Task: estimate the HSE06 result for Mg₇Ge₂Bi₂ [P4̄m2, #115].
Answer: cell volume V 1136 Å³, number of atoms in the cell 44 and volume per atom 25.81 Å³

Q: What does r²SCAN give for PdSr₃O₄ [Pmmm, #47]?
A: The cell volume V is 125.6 Å³ and the number of formula units Z is 1.

Q: What does PBE give for FeYO₃ [R3̄, #148]?
A: The unit-cell volume (hexagonal axes, Z = 6) is 344.9 Å³.

Q: What does PBE+D3(BJ) give for Hg₂AsI [R3m, #160]?
A: The unit cell volume (hexagonal axes, Z = 3) is 407.8 Å³ and the volume per atom is 33.98 Å³.

Q: What does r²SCAN give for TaBiCa₂O₆ [R3̄, #148]?
A: The cell volume V (hexagonal axes, 30 atoms) is 421.8 Å³.

Q: What does vdW-DF2 give for inverse spinel Fe₂NiO₄ [Imma, #74]?
A: The cell volume is 307.2 Å³ and the number of atoms in the cell is 28.

Task: estimate the SevenNet-0 (machine-learned potential) result for Zr2PdSi2 [Immm].
Answer: volume of the conventional unit cell (10 atoms) 171.7 Å³

Task: estimate the HSE06 result for InIrCa₂N [P4/mmm, #123].
Answer: cell volume (5 atoms) 99.92 Å³ and volume per atom 19.98 Å³